DFT results

According to r2SCAN meta-GGA, orthorhombic Ag5CuMg6 (Cmmm, orthorhombic) has a hyperbolic window width of 0.00 eV and an average imaginary part of the interband relative permittivity (800–2500 nm) of 13.

At the r2SCAN meta-GGA level, hexagonal Sn2Cu4Sc3 (P-62m, hexagonal) shows a hyperbolic window width of 0.00 eV and an average imaginary part of the interband relative permittivity (800–2500 nm) of 22.

At the r2SCAN meta-GGA level, hexagonal SnHf4C2P (P-6m2, hexagonal) shows a hyperbolic window width of 0.00 eV and an average imaginary part of the interband relative permittivity (800–2500 nm) of 27.

According to r2SCAN meta-GGA, orthorhombic AgCuY2 (Amm2, orthorhombic) has a hyperbolic window width of 0.00 eV and an average imaginary part of the interband relative permittivity (800–2500 nm) of 39.